rSCAN gives Au1 Cu1 Mn1 [No. 107] a net moment of 4.02 μB/formula unit.
r2SCAN gives YThFeCo3Al2 [Pmma] (remark: the magnetic order is undecided) a net magnetic moment of 7.0 μB per formula unit.
PBEsol gives Mn2 Si2 Sr1 [No. 99] (remark: another spin order may be lower) a magnetic moment per formula unit of 4.44 μB.
PBEsol gives C1 O1 V2 [No. 123] (remark: not the ground state) a magnetic moment per formula unit of 0.37 μB.
r2SCAN predicts that Ba3 O8 Si2 Sn1 [No. 5] has a magnetic moment per formula unit of 0.00 μB.
r²SCAN+U predicts that Br8 Ce2 K1 Na1 [No. 10] has a net moment of 0.00 μB per formula unit.
r²SCAN+rVV10 predicts that Bi1 P2 Rb1 S6 [No. 4] has a net magnetic moment per formula unit of 0.00 μB.
r2SCAN predicts that YMnCo [Imma] has a net magnetic moment of 3.92 μB/formula unit.
r2SCAN gives ScNi4SnH [F-43m] (remark: the magnetic order is undecided) a total spin moment per formula unit of 0.37 μB.
r2SCAN gives ScZr3Co4 [Pmmm] a total spin moment of 3.18 μB/formula unit.
r²SCAN+rVV10 predicts that Ca2Y2O5 [R-3m] has a net magnetic moment per formula unit of 0.00 μB.
WC gives Sn1 Ti1 [No. 186] (remark: another spin order may be lower) a magnetic moment of 0.89 μB/formula unit.
r2SCAN predicts that Ag2 Ca1 [No. 74] has a magnetic moment of 0.00 μB/formula unit.
r²SCAN+rVV10 gives Sb2 Te4 Zn5 [No. 136] a magnetic moment of 0.00 μB per formula unit.
PBEsol gives Al1 Fe1 Ni1 Ti1 [No. 216] (remark: doubtful) a total spin moment of 0.12 μB per formula unit.
PBEsol+SOC predicts that Bi1 Cr1 O3 [No. 167] (remark: not the ground state) has a total magnetic moment of 2.98 μB per formula unit.
optB88-vdW predicts that Ba2 O4 V1 [No. 139] (remark: other calculations of this phase find no net moment) has a total spin moment per formula unit of 0.86 μB.
r²SCAN+rVV10 predicts that Al15 As8 Bi8 W1 [No. 5] (remark: the magnetic order is undecided) has a net magnetic moment of 3.00 μB/formula unit.
r²SCAN+rVV10 predicts that SrHgS2 [R-3m] has a total magnetic moment of 0.00 μB per formula unit.
r2SCAN gives TiNi5Pt5ZnAl8 [I-4m2] a magnetic moment per formula unit of 0.00 μB.
r2SCAN predicts that Sr2Ge2Si [I4122] has a magnetic moment per formula unit of 0.00 μB.
LDA gives L12 Ni3Mn [Pm-3m] a total magnetic moment per formula unit of 4.38 μB.
r2SCAN gives Th3P4-type La$_{3}$Se$_{4}$ a net moment per formula unit of 0.00 μB.
PBEsol+SOC gives Au5 Cr1 [No. 123] (remark: not the ground state) a magnetic moment of 3.71 μB per formula unit.